First-principles data

Compound & Space group & Method & Remark & E_form [eV/atom] & experimental value \\
\hline
TiRh₃ & No. 221 & GGA-PBEsol & - & -0.64 & - \\
CaMnF₄ & No. 125 & r2SCAN+U & - & -3.59 & - \\
La₄Pd₅Au₂ & No. 10 & r2SCAN meta-GGA & - & -0.88 & - \\
Rb₂GeF₄ & No. 63 & r2SCAN meta-GGA & - & -2.68 & - \\
Sc2SnSb & Cmcm & r2SCAN meta-GGA & - & -0.90 & - \\
monazite-type strontium chromate & - & SCAN & - & -2.57 & formation enthalpy = -1435 kJ/mol, or -2.479 eV/atom (monoclinic) \\
ordered Mg₀.₇₅Cd₀.₂₅Po & No. 215 & r2SCAN+rVV10 & - & -0.62 & - \\
RbEuZrF₇ & No. 63 & r2SCAN meta-GGA & - & -3.90 & - \\
RbBrF₂ & No. 166 & PET-MAD-S 1.6 (machine-learned potential) & - & -1.95 & - \\
Ca₃Ni₇Ge₂ & No. 166 & HSE06 hybrid DFT & - & -0.28 & - \\
Ag₄SnGe₃P₄H₁₂I₈Br₄ & No. 1 & HSE06 hybrid DFT & - & -0.31 & - \\
YTiWIr₂ & No. 119 & HSE06 hybrid DFT & doubtful: it includes the strain energy of another functional's geometry & -0.68 & - \\